We ran DFT-r2SCAN on Sc6PtSe3S2 (#12) and found that its energy above hull is 57 meV/atom, its cohesive energy is 5.43 eV/atom, its states at Fermi level is 0.52 per eV per atom, its unenhanced Sommerfeld coefficient is 14.6 mJ/(mol K²), its density is 5.40 g/cm³ and its formation energy with spin-orbit coupling is -1.814 eV/atom.

We ran DFT-r2SCAN on Sc3TiAl8 (R3m) and found that its energy above hull is 30 meV/atom, its cohesive energy is 4.28 eV/atom, its states at Fermi level is 0.42 per eV per atom, its unenhanced Sommerfeld coefficient is 11.9 mJ/(mol K²) and its density is 3.16 g/cm³.

We ran DFT-r2SCAN on Ga4Zn2Ca (#12) and found that its energy above hull is 90 meV/atom, its cohesive energy is 2.57 eV/atom, its states at Fermi level is 0.19 per eV per atom, its unenhanced Sommerfeld coefficient is 3.08 mJ/(mol K²) and its density is 5.78 g/cm³.

When ZrHfSb (#62) is calculated with DFT-r2SCAN, the energy above hull is 3 meV/atom, the cohesive energy is 5.51 eV/atom, the states at Fermi level is 0.75 per eV per atom, the unenhanced Sommerfeld coefficient is 5.28 mJ/(mol K²), the density is 9.72 g/cm³ and the formation energy with spin-orbit coupling is -0.647 eV/atom.

When Mg2AgCs3Br9 (#164) is calculated with r2SCAN+rVV10, the energy above hull is 60 meV/atom, the cohesive energy is 3.08 eV/atom, the states at Fermi level is 0.20 per eV per atom, the unenhanced Sommerfeld coefficient is 7.0 mJ/(mol K²) and the density is 4.54 g/cm³.

We ran DFT-r2SCAN on Al4Pt3Ca2Si (#115) and found that its energy above hull is 87 meV/atom, its cohesive energy is 4.94 eV/atom, its states at Fermi level is 0.42 per eV per atom, its unenhanced Sommerfeld coefficient is 9.9 mJ/(mol K²), its density is 7.15 g/cm³ and its formation energy with spin-orbit coupling is -0.901 eV/atom.

We ran DFT-r2SCAN on Co5Ge7 (#107) and found that its energy above hull is 34 meV/atom, its cohesive energy is 4.29 eV/atom, its states at Fermi level is 0.30 per eV per atom, its unenhanced Sommerfeld coefficient is 8.5 mJ/(mol K²) and its density is 8.16 g/cm³.

We ran DFT-r2SCAN on Zn8Y3 (#71) and found that its energy above hull is 23 meV/atom, its cohesive energy is 2.59 eV/atom, its states at Fermi level is 0.55 per eV per atom, its unenhanced Sommerfeld coefficient is 14.3 mJ/(mol K²) and its density is 6.29 g/cm³.

We ran DFT-r2SCAN on Cr2FeB2 (Immm) and found that its energy above hull is 100 meV/atom, its cohesive energy is 5.04 eV/atom, its states at Fermi level is 0.41 per eV per atom, its unenhanced Sommerfeld coefficient is 4.80 mJ/(mol K²) and its density is 6.75 g/cm³.

We ran DFT-r2SCAN on Ag2Sc6CO (#225) and found that its energy above hull is 10 meV/atom, its cohesive energy is 5.00 eV/atom, its states at Fermi level is 0.69 per eV per atom, its unenhanced Sommerfeld coefficient is 16.2 mJ/(mol K²) and its density is 4.82 g/cm³.

We ran DFT-r2SCAN on Pt6ZrMg (#123) and found that its energy above hull is 0.0 meV/atom, its cohesive energy is 6.09 eV/atom, its states at Fermi level is 0.68 per eV per atom, its unenhanced Sommerfeld coefficient is 12.88 mJ/(mol K²), its density is 17.01 g/cm³ and its formation energy with spin-orbit coupling is -0.875 eV/atom.

When Bi2CoLa6 (#38) is calculated with r2SCAN+rVV10, the energy above hull is 58 meV/atom, the cohesive energy is 4.52 eV/atom, the states at Fermi level is 0.62 per eV per atom, the unenhanced Sommerfeld coefficient is 13.14 mJ/(mol K²), the density is 7.57 g/cm³ and the formation energy with spin-orbit coupling is -0.571 eV/atom.